Calculated properties

## rhombohedral LaCo2Al (space group R-3m)
HSE12s results
volume of the conventional unit cell (hexagonal axes): 260.0 Å³
number of formula units Z: 3
volume per atom: 21.66 Å³